rammelsbergite (nickel diarsenide) (Pnnm) by r2SCAN meta-GGA => superconducting temperature at other mu star (0.10) 0.00 K, superconducting temperature at other mu star (0.16) 0.00 K